r²SCAN with HSE06 band edges run on AlAs(001) with a Rh3Se8 overlayer (remark: this method failed its lab check) finished: electron barrier = 1.00 eV, hole barrier = 0.99 eV
HSE06 run on C-type yttria, nearest-neighbor Ge_Y–Zr_Y pair (remark: some electrons of Ge_Y(-3) may be the host's own) finished: binding energy (positive if they attract) (Fermi level at the conduction band's bottom) = 0.26 eV
vdW-DF3-opt2 run on RbBaCO3F in P-6m2 finished: lowest optical phonon at the zone centre (negative if imaginary) = 30.65 cm⁻¹
r²SCAN+rVV10 run on LiNO2·H2O in P21/c (remark: without LO-TO splitting) finished: highest zone-center phonon = 3445 cm⁻¹
r²SCAN+rVV10 run on amorphous In78Al13Mg9 oxide (remark: a learned potential made the glass) finished: density = 6.18 g/cm³
r²SCAN+rVV10 run on AmScSb (americium scandium antimonide) in P4/nmm finished: formation energy = -0.9 eV per atom
r2SCAN run on Pr-Co-In compound PrCoIn5 in P4/mmm finished: hydrostatic bulk modulus = 67.2 GPa
r2SCAN run on Y-Ir-Cu-Ga compound Y2IrCuGa4 in Amm2 finished: mean interband ε2 from 800 to 2500 nm = 28
r2SCAN run on MgHfPt4Si2 in Amm2 finished: formation energy = -1.0 eV per atom
HSE06 run on Mg2Mn2S3Se in Cm, +2% uniaxial strain along [001] finished: largest spin moment on one atom = 4.476 μB, energy relative to the unstrained cell = 1.987 meV/atom, uniaxial stress, positive in tension = 1.314 GPa
r2SCAN run on MgCoSi (magnesium cobalt silicide) in Pnma finished: bulk modulus = 128 GPa
r²SCAN+rVV10 run on NaAlGe5 (sodium aluminum germanide) in P1 finished: formation energy = 0.0 eV per atom
r²SCAN+rVV10 run on Sr6PN in C2/m finished: electrons per atom (filled shells, P 3p) = 5.0, band centre from the Fermi level (filled shells, P 3p) = -2.14 eV, electrons per atom (filled shells, N 2p) = 4.9, band centre from the Fermi level (filled shells, N 2p) = -2.08 eV
r2SCAN run on Sc-Hf-Mo compound ScHf3Mo8 in R3m (remark: metallic, and in good metals electrons carry most of the heat) finished: bulk over shear modulus = 2.85, longitudinal sound speed = 5.27 km/s, transverse sound speed = 2.58 km/s, mean sound speed = 2.89 km/s, Debye temperature = 329 K, minimum lattice thermal conductivity = 0.85 W/(m K)
PBEsol run on Mg-Ir compound MgIr3 in Imm2, biaxially strained by -2.25% in the (001) plane, cell otherwise fixed finished: lowest optical phonon at the zone centre (negative if imaginary) = 126.5 cm⁻¹
r2SCAN run on LiTiRhGe in F-43m finished: calculated smallest direct gap = 1.786 eV
r2SCAN run on ZnCrIrO6 (zinc chromium iridium oxide) in P42nm finished: states at the Fermi level per eV per atom of its element (Zn 3d) = 0.031, states at the Fermi level per eV per atom of its element (Cr 3d) = 0.28, states at the Fermi level per eV per atom of its element (Ir 5d) = 0.24, states at the Fermi level per eV per atom of its element (O 2p) = 0.091
r2SCAN run on Y-Mg-Au compound YMgAu4 in C2/m, (001)-oriented surface, Mg-terminated, with Au beneath and, on the other side, Au-terminated, with Au and Y beneath finished: mean surface energy = 1.06 J/m², mean tensile surface stress averaged over directions = 0.4 N/m
HSE06 run on CdReO4Br in C2/m finished: calculated least direct gap = 3.68 eV, calculated band gap with spin-orbit coupling = 3.59 eV, calculated least direct gap with spin-orbit coupling = 3.63 eV
PBE0 run on GeTeF6 in R-3, pressurized to 10 GPa finished: calculated band gap = 3.8 eV
HSE06 run on Ti-Cu-Al compound TiCuAl3 in P3m1 finished: volume = 17 Å³ per atom
r2SCAN run on Na2MgSiO4 in Pc finished: gap slope with pressure = 73.2 meV/GPa, calculated gap slope with log volume = -5.78 eV, calculated least direct gap slope with log volume = -5.93 eV, hydrostatic bulk modulus = 79.1 GPa
r²SCAN with HSE06 band edges run on YCuS2 in Pnma, Cr on Cu's site, in the growth that favours it most finished: formation energy with Fermi level at valence band top (charge +2) = 0.21 eV, formation energy with Fermi level at valence band top (charge +1) = 0.63 eV, formation energy with Fermi level at valence band top (charge 0) = 1.69 eV, formation energy with Fermi level at valence band top (charge -1) = 4.34 eV, formation energy with Fermi level at valence band top (charge -2) = 7.47 eV
r2SCAN run on Ti-Ni-Pt-Ga compound TiNiPt2Ga2 in Amm2 finished: density = 12.36 g/cm³, mean distance to the nearest neighbour = 2.574 Å, lattice constant a = 3.904 Å, lattice constant b = 3.888 Å, lattice constant c = 11.26 Å, mean distance from Ga to its 12 nearest neighbours = 2.713 Å